Si→As substitution at the HfSi₂(010)/Si(001) junction interface (1.69×10¹⁴ per cm²) was studied in DFT-r2SCAN (remark: the contact is strongly strained; an idealized interface; this method failed its lab check), where its energy relative to the main interface site (in place of Si, in the interior of Si) equals 0.67 eV, its energy relative to the main interface site (in place of Si, in the seventh atomic layer of Si) equals 0.66 eV, its energy relative to the main interface site (in place of Si, in the third atomic layer of Si) equals 0.47 eV, its energy relative to the main interface site (in place of Si, in the first atomic layer of Si) equals 0.40 eV, its energy relative to the main interface site (in place of Si, in the second atomic layer of HfSi2) equals 0.00 eV and its energy relative to the main interface site (in place of Si, in the third atomic layer of HfSi2) equals 0.02 eV.
CaGe₂VO₇ [#5] was studied in r2SCAN+U and HSE06, where its strongest infrared line equals 692 cm-1, its strongest infrared line's intensity equals 2040 km/mol, its total infrared intensity equals 11394 km/mol and its highest polar longitudinal frequency equals 907 cm-1.
orthorhombic Eu₂TiO₅ was studied in DFT-r2SCAN, where its hole mass (along b) equals 3.7 m_e, its hole mass (along a) equals 8.5 m_e and its hole mass (along c) equals 8.9 m_e.
Within DFT-r2SCAN, TbSF [#129] (at 300 K) is found to have a frequency below which heat is carried in 100 nm grains (50%) of 83 cm-1 and a frequency below which heat is carried in 100 nm grains (90%) of 245 cm-1.
Within DFT-r2SCAN, the strontium lanthanum thorium nitride SrLa₂ThN₄ [#42] is found to have an electron density of states mass of 1.1 m_e, an effective density of conduction states at 300 K of 2.8e+19 per cm³, a distance to the next conduction band of 0.39 eV, a hole mass of 0.80 m_e, a hole density of states mass of 1.7 m_e and an effective density of valence states at 300 K of 5.4e+19 per cm³.
Within r2SCAN+rVV10, the strontium zinc antimonide SrZnSb [#12] is found to have a bulk over shear modulus of 2.09, a longitudinal sound speed of 3.66 km/s, a transverse sound speed of 1.98 km/s, a mean sound speed of 2.21 km/s, a Debye temperature of 214 K and a minimum lattice thermal conductivity of 0.45 W/(m K).
YAs₃O₉ [#9] was studied in DFT-r2SCAN, where its energy above hull equals 46 meV/atom, its cohesive energy equals 4.76 eV/atom and its density equals 3.60 g/cm³.
the magnesium gallium niobium nitride Mg₂GaNbN₄ [#31] was studied in r2SCAN + SOC, where its valence spin splitting equals 0.00 meV and its conduction spin splitting equals 23 meV.
Within DFT-r2SCAN, CeP5 [P21/m] is found to have a largest spin moment within a sphere of 0.95 μB.
MgIr2O6 [P42/mnm] was studied in DFT-r2SCAN, where its mean Bader charge (Mg) equals 1.76 e, its mean Bader charge (Ir) equals 2.08 e and its mean Bader charge (O) equals -0.99 e.
Within DFT-r2SCAN, the rubidium lead zinc fluoride Rb₂PbZnF₆ [#225] is found to have a volume of 17 Å³ per atom.
Within r2SCAN+rVV10, the (100) facet of intermetallic La₂Pd₂Bi [#127] (terminated by La over Pd) is found to have an outer atoms move out from slab middle (La) of -0.28 Å.
intermetallic LaNiCu₂Al₄ [#166] was studied in DFT-r2SCAN, where its wavelength (dip in reflectance) equals 400 nm and its reflectance (dip in reflectance) equals 47 %.
Within r2SCAN+rVV10, single-layer PtSe₂/TaN(100) (remark: the sheet didn't stay whole) is found to have a spacing of 2.586 Å, a work function of the contact of 3.138 eV and a change of vacuum level on adding the sheet of 1.700 eV.
spinel ZnCr2S4 [Fd-3m] was studied in r2SCAN0, where its formation energy equals -1.2 eV per atom.
Within DFT-r2SCAN, intermetallic Pt₂Ga₃ [#164] is found to have a highest mode slope of 3.1 cm-1/GPa, a highest mode Gruneisen parameter of 2.14, a least Gruneisen parameter of modes from 50 cm-1 of 1.7 and a bulk modulus of 151 GPa.
YbRu2P2 [I4/mmm] was studied in DFT-r2SCAN, where its electrons per atom (filled shells, Yb 5d) equals 1.9, its electrons per atom (filled shells, Yb 4f) equals 13.7, its band centre from the Fermi level (filled shells, Yb 4f) equals -0.42 eV, its electrons per atom (filled shells, Ru 4d) equals 7.4, its band centre from the Fermi level (filled shells, Ru 4d) equals -3.23 eV and its electrons per atom (filled shells, P 3p) equals 3.3.
Within DFT-r2SCAN, intermetallic CaRh₃Cu₂ [#191] is found to have a nearest neighbours (Rh–Cu) of 2.54 Å and a nearest neighbours (Ca–Cu) of 3.01 Å.
MgZrRhPt [F-43m] was studied in DFT-r2SCAN, where its plasma frequency equals 5.80 eV, its rms Fermi velocity equals 5.90 ×10⁵ m/s and its resistivity times mean free path equals 9.11 ×10⁻¹⁶ Ω m².
the hafnium titanium selenide HfTiSe₄ [#5] was studied in DFT-r2SCAN (remark: doubtful: it includes the strain energy of another functional's geometry), where its formation energy equals -1.4 eV per atom.
BaPt2S4 [P21/m] (at 300 K) was studied in DFT-r2SCAN, where its lattice thermal conductivity within one 100 nm grain (a) equals 2.0 W/(m K), its lattice thermal conductivity within one 100 nm grain (b) equals 3.4 W/(m K) and its lattice thermal conductivity within one 100 nm grain (c) equals 1.1 W/(m K).
CoMn₂SiO₄ [#8] was studied in r2SCAN+U, where its field gradient Vzz (Co) equals 7.61 ×10²¹ V/m², its field gradient's asymmetry (Co) equals 0.08, its quadrupole coupling size (Co) equals 77.3 MHz, its highest NQR line (Co) equals 16.6 MHz, its field gradient Vzz (Mn) equals -3.47 ×10²¹ V/m² and its field gradient's asymmetry (Mn) equals 0.43.
Within DFT-r2SCAN, the yttrium platinum silicide Y₃Pt₄Si₄ [#71] is found to have a states at the Fermi level per eV per atom of its element (Y 4d) of 0.74, a states at the Fermi level per eV per atom of its element (Pt 5d) of 0.42 and a states at the Fermi level per eV per atom of its element (Si 3p) of 0.41.
Within r2SCAN+rVV10, P4̄m2 InGaP₂(112) [zincblende (110)]/P2₁/c SrNb₂O₆(010) is found to have a work of separation of 0.56 J/m², a shortest distance across of 2.01 Å and an interface dipole of 1.04 eV.